Computed values

| Formula | Space group | Method | Result |
|---|---|---|---|
| orthorhombic In2LaS4 | Cmmm | PET-OMAD-S (machine-learned potential) | unit cell volume 329.4 Å³; number of formula units Z 2 |
| monoclinic BaCdSe4Ti | P2_1/m | SevenNet-0 (machine-learned potential) | conventional cell volume (Z = 2) 416.4 Å³; volume per atom 29.74 Å³ |
| orthorhombic AlHgSbTe | Pmm2 | r²SCAN | cell volume V 129.1 Å³; number of atoms in the cell 4; volume per atom 32.27 Å³ |
| layered perovskite O4Sr2V | - | SevenNet-0 (machine-learned potential) | unit cell volume 191.4 Å³; number of formula units Z 2; volume per atom 13.67 Å³ |
| Cu2MgSiS4 | Pmn21 | r²SCAN | volume of the conventional unit cell 297.4 Å³; number of formula units Z 2 |
| orthorhombic CuGeV2 | Ama2 | PBEsol | volume of the conventional unit cell (16 atoms) 209.4 Å³ |
| orthorhombic Ba2CuF6 | Cmce | PBE0 | volume of the conventional unit cell (36 atoms) 556.9 Å³; volume per atom 15.47 Å³ |
| KAgF3 | Pm-3m | PBEsol | cell volume (Z = 1) 79.72 Å³ |
| Ni5Au | P4/mmm | EAM (force field) | cell volume 71.88 Å³; number of formula units Z 1; volume per atom 11.98 Å³ |
| AgAlGeSe4 | I-4 | PET-OMAD-S (machine-learned potential) | unit cell volume (Z = 2) 340.7 Å³; volume per atom 24.34 Å³ |
| orthorhombic AuO2Rb | Cmcm | PBE | volume of the conventional unit cell 369.4 Å³; number of formula units Z 4 |
| cubic Br6K2Ta | Fm-3m | SevenNet-l3i5 (machine-learned potential) | unit cell volume 1236 Å³; number of atoms in the cell 36 |
| rhombohedral MoScTc3Zr | R3m | r²SCAN | cell volume (hexagonal axes, 18 atoms) 309.4 Å³ |
| monoclinic Cd4LaNaP4 | P2/m | SevenNet-0 (machine-learned potential) | unit cell volume (10 atoms) 233.0 Å³ |
| tetragonal CdMg2Sb6 | I4_122 | r2SCAN+rVV10 | unit-cell volume 1112 Å³; number of atoms in the cell 36 |
| orthorhombic Ca5Sb2Te2 | Cmce | HSE06 | unit cell volume (Z = 4) 1138 Å³ |
| Ag2HgGeTeS3 | Cm | r2SCAN+rVV10 | volume of the unit cell (Z = 2) 390.2 Å³ |
| tetragonal HgLi8 | I4/mmm | r2SCAN-L | unit cell volume 326.0 Å³; number of formula units Z 2; volume per atom 18.11 Å³ |
| rhombohedral Hg2Pb3SSe4 | R3m | HISS | cell volume (hexagonal axes) 1017 Å³; number of formula units Z 3 |
| monoclinic ordered RuGe0.5Si0.5 | P2_1/m | PBE | unit cell volume (8 atoms) 115.6 Å³ |
| Pb2AlTaO6 | Fm-3m | r²SCAN | unit-cell volume (Z = 4) 483.7 Å³ |
| high-pressure hexagonal CLi2O3 | - | PBEsol | unit cell volume 96.41 Å³; number of atoms in the cell 12 |
| rhombohedral Ca2CuPt3 | R-3m | vdW-DF3-opt2 | volume of the conventional unit cell (hexagonal axes) 322.5 Å³; number of formula units Z 3 |
| orthorhombic LaO4Ta | Cmmm | PBEsol | unit cell volume (Z = 2) 175.1 Å³ |
| trigonal AlGa12InN14 | P3 | r²SCAN | unit cell volume 323.7 Å³; number of atoms in the cell 28 |
| orthorhombic Al2CoLaPt2 | Cccm | PET-OMat-S (machine-learned potential) | unit-cell volume (Z = 4) 420.3 Å³ |
| tetragonal Bi2OPb5Se | P4/mmm | r²SCAN | volume of the unit cell (9 atoms) 270.7 Å³ |
| hexagonal Al3Hf3Ta2 | P6_3/mcm | PBEsol | conventional cell volume 294.6 Å³; number of formula units Z 2 |
| La16MoPd15Sb32 | I-42m | r2SCAN+rVV10 | unit cell volume (Z = 2) 3279 Å³; volume per atom 25.62 Å³ |
| hexagonal Cu3DyGa2 | P6/mmm | PBEsol | unit cell volume (Z = 1) 92.89 Å³ |
| CSnTi2 MAX phase | - | r²SCAN | volume of the unit cell (Z = 2) 119.0 Å³ |
| cubic Fe2Pd | Fd-3m | r²SCAN | volume of the unit cell 313.2 Å³; number of formula units Z 8 |